We ran DFT (r2SCAN) on beta-Cu3Ti and found that its volume of the unit cell (Z = 2) is 101.3 Å³.
When Zn11Mn2 [No. 217] is calculated with DFT (r2SCAN), the conventional cell volume is 740.5 Å³, the number of formula units Z is 4 and the volume per atom is 14.24 Å³.
We ran DFT (r2SCAN) on Ir2CoCaB2 [No. 65] and found that its unit-cell volume is 148.8 Å³, its number of formula units Z is 2 and its volume per atom is 12.40 Å³.
We ran r2SCAN+U on CaTiO3 (calcium titanium oxide) [No. 148] and found that its unit cell volume (hexagonal axes) is 363.9 Å³, its number of atoms in the cell is 30 and its volume per atom is 12.13 Å³.
When Sc4Ga2O [I4/mmm] is calculated with DFT-PBEsol, the conventional cell volume (14 atoms) is 252.6 Å³.
We ran DFT (r2SCAN) on PbSiC [P-3m1] and found that its cell volume V (Z = 2) is 129.2 Å³.
When Pd2Se3S [P-3m1] is calculated with rVV10, the unit cell volume is 245.2 Å³, the number of atoms in the cell is 12 and the volume per atom is 20.43 Å³.
We ran DFT (r2SCAN) on Ti4MnS8 [No. 12] and found that its unit cell volume is 485.4 Å³ and its number of formula units Z is 2.
We ran SevenNet-0 (machine-learned potential) on Y3Te2Se [I4/mmm] and found that its conventional cell volume (12 atoms) is 334.7 Å³.
When Cu4PdSc [No. 216] is calculated with optPBE-vdW, the volume of the conventional unit cell is 336.7 Å³, the number of formula units Z is 4 and the volume per atom is 14.03 Å³.
When Lu3YSi4 [No. 8] is calculated with optPBE-vdW, the unit cell volume (16 atoms) is 330.1 Å³ and the volume per atom is 20.63 Å³.
When CsRbTlSb [Imm2] is calculated with DFT (r2SCAN), the cell volume is 350.7 Å³, the number of formula units Z is 2 and the volume per atom is 43.83 Å³.
We ran PET-OMAD-S (machine-learned potential) on CuRh5Y6 [No. 65] and found that its cell volume (24 atoms) is 466.7 Å³ and its volume per atom is 19.44 Å³.
We ran hybrid DFT (HSE06) on B20 CoSi [P213] and found that its cell volume V (Z = 4) is 87.76 Å³ and its volume per atom is 10.97 Å³.
We ran r2SCAN+rVV10 on AlCsH [No. 166] and found that its volume of the unit cell (hexagonal axes) is 483.1 Å³ and its number of atoms in the cell is 18.
When CoNaGe2O6 [No. 8] is calculated with DFT (r2SCAN), the volume of the unit cell is 237.0 Å³ and the number of atoms in the cell is 20.